First-principles data

compound  space group  functional  remark  result
Ni2Rh6Zn  C2/c  r2SCAN meta-GGA  -  volume of the unit cell 473.0 Å³; number of atoms in the cell 36
AuVO3  R-3  HSE06 hybrid DFT  -  volume of the unit cell (hexagonal axes) 368.8 Å³; number of formula units Z 6; volume per atom 12.29 Å³
GaIn4AsSb4  Imm2  optPBE-vdW  -  volume of the unit cell 684.4 Å³; number of formula units Z 2
Nb3Cr3N  Fd-3m  r2SCAN meta-GGA  -  volume of the unit cell (Z = 16) 1505 Å³; volume per atom 13.44 Å³
Hf2N3  Ia-3  r2SCAN meta-GGA  -  volume of the unit cell (80 atoms) 1027 Å³
PbMnInBr5  C2/c  r2SCAN+U+rVV10  -  volume of the unit cell (Z = 4) 1128 Å³; volume per atom 35.26 Å³
Ti3MoFe4  Im-3m  r2SCAN meta-GGA  -  volume of the unit cell 217.0 Å³; number of atoms in the cell 16
MoZrN2  P-6  rev-vdW-DF2  -  volume of the unit cell (12 atoms) 140.4 Å³; volume per atom 11.70 Å³
Bi2SSeTe  R3m  SevenNet-l3i5+D3(BJ) (machine-learned potential)  -  volume of the unit cell (hexagonal axes, Z = 3) 431.5 Å³
α-tellurium dioxide  P4_12_12  r2SCAN meta-GGA  -  volume of the unit cell (12 atoms) 180.8 Å³
MnTiCa2O6  P4/mmm  DFT (PBEsol)  -  volume of the unit cell 107.8 Å³; number of atoms in the cell 10
Ag3In2GaSe6  C2  r2SCAN+rVV10  -  volume of the unit cell 1272 Å³; number of atoms in the cell 48
NbTaO5  Pm  MACE-MPA-0 (machine-learned potential)  doubtful  volume of the unit cell 100.4 Å³; number of formula units Z 1
Ni6Ti3Hf2Mg  Immm  DFT (PBEsol)  -  volume of the unit cell 338.4 Å³; number of atoms in the cell 24
AlHfTaO6  P-1  DFT (PBE)  -  volume of the unit cell 201.8 Å³; number of atoms in the cell 18; volume per atom 11.21 Å³
Co2TaLiH6  P4/mmm  r2SCAN meta-GGA  -  volume of the unit cell (Z = 1) 66.20 Å³
AlIn3Sb3As  Cm  DFT (PBEsol)  -  volume of the unit cell 502.5 Å³; number of formula units Z 2
YScSb2  P-3m1  MACE-MPA-0 (machine-learned potential)  -  volume of the unit cell (Z = 1) 114.5 Å³
Bi2BaS4  Cmc2_1  DFT (PBE)  -  volume of the unit cell 786.5 Å³; number of atoms in the cell 28; volume per atom 28.09 Å³
IrCo3  Imm2  DFT (PBE)  -  volume of the unit cell (8 atoms) 95.62 Å³; volume per atom 11.95 Å³
MnRh2Al  Fm-3m  DFT (PBEsol)  -  volume of the unit cell 211.6 Å³; number of atoms in the cell 16
SnGe4C7  P3m1  PET-MAD-S 1.6 (machine-learned potential)  -  volume of the unit cell (12 atoms) 139.2 Å³; volume per atom 11.60 Å³
rubidium ditungstate  P2_1/c  r2SCAN meta-GGA  -  volume of the unit cell 340.8 Å³; number of atoms in the cell 22
Pt4Bi3Sb5  R3  r2SCAN meta-GGA  -  volume of the unit cell (hexagonal axes, Z = 3) 864.7 Å³; volume per atom 24.02 Å³